{"compound": "Li₃Ni₂RuO₆", "space_group": "C2", "method": "PBE0", "magnetic moment [μB/formula unit]": 0.00}
{"compound": "Fe₅Ga", "space_group": "P4/mmm", "method": "LDA", "remark": "another spin order may be lower", "magnetic moment [μB/formula unit]": 11.58}